Computed values

r2SCAN with HSE06 band edges predicts that a vanadium self-interstitial in ilmenite-type CuO$_3$V in R$\bar{3}$ (remark: further charges may be stable) has a trap level E$_t$ − E$_v$ (+/2+) of 1.02 eV, a trap depth E$_c$ − E$_t$ (+/2+) of 0.44 eV, a trap level E$_t$ − E$_v$ (3-/+) of 1.18 eV and a trap depth E$_c$ − E$_t$ (3-/+) of 0.27 eV. DFT-HSE06 gives a vacant O site in amorphous Sc$_{40}$O$_{60}$ (mean of the individual site values) (remark: this method failed its lab check; a learned potential made the glass) a trap level E$_t$ − E$_v$ (+/2+) of 4.23 eV, a trap depth E$_c$ − E$_t$ (+/2+) of 1.25 eV, a trap level E$_t$ − E$_v$ (0/+) of 4.34 eV, a trap depth E$_c$ − E$_t$ (0/+) of 1.15 eV, a trap level E$_t$ − E$_v$ (-/0) of 5.03 eV and a trap depth E$_c$ − E$_t$ (-/0) of 0.45 eV. r2SCAN+rVV10 with HSE06 band edges gives a Tb dopant on a Sb site in triclinic S$_9$Sb$_8$Se$_3$ in P$\bar{1}$ (crystallographic site 2i, (x, y, z) = (0.14, 0.82, 0.53)) (remark: further charges may be stable; 4f levels left out) a trap level E$_t$ − E$_v$ (0/2+) of 0.27 eV, a trap depth E$_c$ − E$_t$ (0/2+) of 1.41 eV, a trap level E$_t$ − E$_v$ (2-/0) of 1.26 eV and a trap depth E$_c$ − E$_t$ (2-/0) of 0.42 eV. DFT-HSE06 gives a vacant Nb site in Wadsley–Roth Nb$_9$O$_{25}$V (at (x, y, z) = (0.12, 0.68, 0.99), Wyckoff 8g) (remark: By its imaginary polar vibration the perfect crystal would distort at 0 K, and these numbers are for the undistorted form) a trap level E$_t$ − E$_v$ (-/2+) of 1.46 eV, a trap depth E$_c$ − E$_t$ (-/2+) of 2.05 eV, a trap level E$_t$ − E$_v$ (5-/-) of 2.18 eV and a trap depth E$_c$ − E$_t$ (5-/-) of 1.33 eV.